Computed values

Q: What does r²SCAN give for trigonal Ca2ZnAl2GeSi2 [P3m1]?
A: The unit cell volume is 171.1 Å³ and the number of formula units Z is 1.

Task: estimate the MACE-MPA-0 (machine-learned potential) result for orthorhombic TlNbS3 [Pnma] (remark: doubtful: it relaxed to a cell whose proportions differ from the given one's by over 8%).
Answer: unit cell volume (Z = 4) 480.3 Å³